Calculated properties

triclinic Mg4HfSn4GeF30 (P-1, #2); r²SCAN; ΔHf -3.2 eV atom⁻¹
KSnSb (P63mc); r²SCAN+rVV10; Pugh's ratio B/G 1.61; vl 3.31 km/s; shear-wave speed cs 1.93 km/s; mean sound velocity vm 2.14 km/s; θD 193 K; glass limit of κ_lat 0.37 W/m-K